When Ca4RhAu in P4/mmm is calculated with DFT-r2SCAN, the unscreened plasma energy of free electrons is 2.65 eV, the least unscreened plasma energy over polarisations is 2.54 eV, the lowest plasmon is 3.66 eV, the width of clear window above plasmon is 0.00 eV, the plasmonic quality −ε1/ε2 at 633 nm is 0.72 and the sunlight absorbed by an opaque piece is 41 %. When V4MoFe in P4/mmm is calculated with DFT-r2SCAN, the unscreened plasma energy of free electrons is 4.59 eV, the least unscreened plasma energy over polarisations is 2.89 eV, the lowest plasmon is 12.14 eV, the plasmonic quality −ε1/ε2 at 633 nm is 0.06, the sunlight absorbed by an opaque piece is 35 % and the daylight through a 10 nm film is 15 %. We ran DFT-r2SCAN on FeIr₅Ti₄ in P4/mmm and found that its unscreened plasma energy of free electrons is 4.53 eV, its least unscreened plasma energy over polarisations is 2.39 eV, its lowest plasmon is 11.61 eV, its sunlight absorbed by an opaque piece is 44 %, its daylight through a 10 nm film is 18 % and its width of hyperbolic range is 0.00 eV. When Cu₄GaGe in Cmcm is calculated with DFT-r2SCAN, the unscreened plasma energy of free electrons is 6.98 eV, the least unscreened plasma energy over polarisations is 5.88 eV, the lowest plasmon is 16.01 eV, the plasmonic quality −ε1/ε2 at 633 nm is 1.0, the sunlight absorbed by an opaque piece is 23 % and the daylight through a 10 nm film is 27 %.